Bi6WO12 (space group R-3)
functional: DFT (r2SCAN)
total magnetic moment per formula unit: 0.00 μB

TmHI₂ (space group P6₃/mmc)
functional: rev-vdW-DF2
remark: 4f moments left out
magnetic moment: 0.00 μB per formula unit